Computed values

Calculations on Na<sub>2</sub>GeBr<sub>2</sub>Cl<sub>2</sub> (Cmmm, #65) (+1% axial strain in the [010] direction) with DFT (PBEsol) yield a strain energy of 0.253 meV per atom and a longitudinal stress in uniaxial tension (+) or compression (−) of 0.301 GPa.
With DFT (r2SCAN), we obtain for ordered Sr<sub>0.75</sub>Ca<sub>0.25</sub>Br<sub>2</sub> (I4/mmm, #139) (-1.5% axial strain in the [001] direction) a strain energy of 1.490 meV per atom and a longitudinal stress in uniaxial tension (+) or compression (−) of -0.976 GPa.